Computed values

Compound, Space group, Functional, Valence-band spin splitting [meV], α (VB spin splitting) [eV Å], Spin splitting of the conduction band [meV], Spin-splitting strength α in the conduction band [eV Å]
C28H20N4O10, P-1, r2SCAN + spin-orbit coupling, 0.00, 0.00, 0.00, 0.00